First-principles data

Sr₆BiSb₂P [P2₁/c, monoclinic]; r²SCAN+rVV10; V/N 39 Å3/atom